Simulation summary

We ran r2SCAN on Ca2MnPd9 in P4/mmm and found that its average Bader charge of Ca is 1.33 e, its average Bader charge of Mn is 0.99 e and its average Bader charge of Pd is -0.41 e. We ran r2SCAN on MnRuIrGe in F-43m and found that its elastic stiffness constant C11 is 363 GPa, its elastic stiffness constant C12 is 177 GPa and its elastic stiffness constant C44 is 115 GPa. We ran r2SCAN on Li4Ba2SrAs4 in Immm and found that its elastic stiffness constant C11 is 90.7 GPa, its elastic stiffness constant C12 is 25.2 GPa, its elastic stiffness constant C13 is 27.6 GPa, its elastic stiffness constant C22 is 69.3 GPa, its elastic stiffness constant C23 is 13.5 GPa and its elastic stiffness constant C33 is 89.2 GPa. When Fe3Ta2S8 in Pbam is calculated with r2SCAN, the ΔEf is -0.80 eV per atom.